Calculated properties

When Zr₂CSe MAX phase is calculated with GGA-PBEsol, the αK_T (PBEsol, 300 K) is 3.32 MPa/K and the abs((∂p/∂T)_V) (PBEsol, 300 K) is 3.32 MPa/K.

We ran GGA-PBEsol on tetragonal I2 Li1 Tl1 [I4/mcm] and found that its αK_T (PBEsol, 300 K) is 2.79 MPa/K.

We ran GGA-PBEsol on Ti2BC [R-3m] and found that its αK_T (PBEsol, 300 K) is 2.94 MPa/K.

When ZrTcSi [P-62m] is calculated with GGA-PBEsol, the αK_T (PBEsol, 300 K) is 3.80 MPa/K.

We ran GGA-PBEsol on cubic Dy1 Tl3 [Pm3̄m] and found that its αK_T (PBEsol, 300 K) is 3.50 MPa/K and its adiabatic compression heating coefficient at 300 K calculated with PBEsol is 11.0 K/GPa.

When hexagonal N2 Zn1 Zr1 [P6₃/mmc] is calculated with GGA-PBEsol, the αK_T (PBEsol, 300 K) is 1.94 MPa/K and the absolute value of the mean linear thermal expansion coefficient at 300 K (PBEsol) is 4.0 ppm/K.

When hexagonal Ag3 Ca3 P1 Sb2 [P6̄2m] is calculated with GGA-PBEsol, the αK_T (PBEsol, 300 K) is 3.55 MPa/K.

When tetragonal LaC2 [I4/mmm] is calculated with GGA-PBEsol, the αK_T (PBEsol, 300 K) is 2.67 MPa/K.

When B2 MgTl [Pm-3m] is calculated with GGA-PBEsol, the αK_T (PBEsol, 300 K) is 3.46 MPa/K and the adiabatic compression heating coefficient at 300 K calculated with PBEsol is 15.3 K/GPa.

When rhombohedral N4 Sr1 Zr3 [R3̄m] is calculated with GGA-PBEsol, the αK_T (PBEsol, 300 K) is 4.65 MPa/K.

When α-RuP4 [P21/c] is calculated with GGA-PBEsol, the αK_T (PBEsol, 300 K) is 2.55 MPa/K and the absolute value of the mean linear thermal expansion coefficient at 300 K (PBEsol) is 5.3 ppm/K.

We ran GGA-PBEsol on NaDyPb2 [P4/mmm] and found that its αK_T (PBEsol, 300 K) is 2.49 MPa/K and its adiabatic compression heating coefficient at 300 K calculated with PBEsol is 14.1 K/GPa.

When Er2AlSi2 [Immm] is calculated with GGA-PBEsol, the αK_T (PBEsol, 300 K) is 3.00 MPa/K.

We ran GGA-PBEsol on rhombohedral Au1 Lu3 O6 Rb2 [R3̄m] and found that its αK_T (PBEsol, 300 K) is 3.11 MPa/K.